DFT results

Within r2SCAN+rVV10, Ca6NiSb2 [P-62m] is found to have an elastic stiffness constant C11 of 70.4 GPa, an elastic stiffness constant C12 of 27.2 GPa, an elastic stiffness constant C13 of 22.3 GPa, an elastic stiffness constant C33 of 65.0 GPa and an elastic stiffness constant C44 of 28.7 GPa. Rb₂BaCd₂Se₄ [C2/m, monoclinic] was studied in r2SCAN+rVV10, where its energy separation between the two highest valence bands equals 0.07 eV. A (312̄) slab of Bi₂MgS₄ [C2/m, monoclinic] (S-terminated, with Bi beneath, from the bulk band edges) was studied in r2SCAN, where its E_vac − E_CBM equals 3.38 eV. RbI₂ [I4/mmm, tetragonal] was studied in r2SCAN+rVV10, where its avg. on-site spring constant k of Rb equals 23 N/m and its avg. on-site spring constant k of I equals 38 N/m. Within HSE06+D3(BJ), Bi2Te3-type In₂Te₃ [R3̄m, rhombohedral] is found to have a DOS within ~0.4 eV of E_F of 0.192 states/eV per atom. TiVMo2O6 [R3] (+1.2% biaxial strain in the (0001) plane) was studied in HSE06 (remark: doubtful), where its calculated energy gap equals 1.20 eV. Y₂Au₃Ga₆ [P6̄2m, hexagonal] was studied in r2SCAN, where its Im ε_inter at ħω = 0.5 eV equals 50, its Im ε_inter at ħω = 0.75 eV equals 48, its Im ε_inter at ħω = 1 eV equals 39, its Im ε_inter at ħω = 1.25 eV equals 25, its Im ε_inter at ħω = 1.5 eV equals 18 and its Im ε_inter at ħω = 2 eV equals 22. Within r2SCAN, Ca2Ag3AsO6 [C2/m] is found to have an elastic stiffness constant C11 of 166 GPa, an elastic stiffness constant C12 of 62.1 GPa, an elastic stiffness constant C13 of 62.8 GPa, an elastic stiffness constant C22 of 152 GPa, an elastic stiffness constant C23 of 49.5 GPa and an elastic stiffness constant C33 of 335 GPa. Zr₃O [R3̄c, rhombohedral] was studied in r2SCAN, where its elastic stiffness constant C11 equals 216 GPa, its elastic stiffness constant C12 equals 113 GPa, its elastic stiffness constant C13 equals 91.5 GPa, its elastic stiffness constant C33 equals 232 GPa, its elastic stiffness constant C44 equals 79.8 GPa and its elastic stiffness constant C14 equals -16.2 GPa. Within r2SCAN, Rb₂CaCd₂Te₄ [C2/m, monoclinic] is found to have a formation energy of -1.15 eV atom⁻¹. Ta2IrSi2 [C2/m] was studied in r2SCAN, where its formation energy equals -0.64 eV atom⁻¹. Within r2SCAN+SOC, Ta₆C₃N [R3, rhombohedral] is found to have a volume per atom of 12.6 Å^3/atom. Ti₂Fe [Cmcm, orthorhombic] was studied in HSE06, where its lowest optical phonon frequency at Γ (imaginary shown as negative) equals 144.3 cm^-1. La₂ScPd₄Sn₃ [P4̄m2, tetragonal] was studied in r2SCAN, where its hyperbolic bandwidth equals 0.00 eV and its average interband ε₂ between 800 and 2500 nm equals 35. Within HSE06, Na₂PbGeTeSe₃ [Cm, monoclinic] (remark: doubtful: it includes the strain energy of another functional's geometry) is found to have a ΔH_mix relative to Na₂PbGeSe₄ (Cm) and Na₂PbGeTe₄ (Cm) of -1.950 meV atom⁻¹. SrIn₂Se₄ [Fddd, orthorhombic] was studied in r2SCAN+rVV10, where its calculated density equals 5.16 g cm⁻³, its energy above the convex hull of competing phases equals -42 meV atom⁻¹ and its cohesive energy per atom equals 3.78 eV atom⁻¹.